Q: What does DFT-r2SCAN give for the Zr-Pd-Zn compound Zr₆PdZn (space group Pm3̄, no. 200)?
A: The cell volume V is 164.6 Å³ and the number of formula units Z is 1.

Q: What does PET-OMat-S (machine-learned potential) give for Ga5As4Sb (space group Imm2)?
A: The cell volume V is 499.8 Å³ and the number of atoms in the cell is 20.

Task: estimate the DFT-r2SCAN result for the Sc-Ag-Al-In compound Sc₄Ag₄Al₃In (space group Imm2, no. 44).
Answer: cell volume V 463.5 Å³ and number of formula units Z 2

Task: estimate the HSE12s result for the strontium titanium niobium oxide SrTiNb₂O₈ (space group C2/m, no. 12).
Answer: cell volume V 376.3 Å³ and number of atoms in the cell 24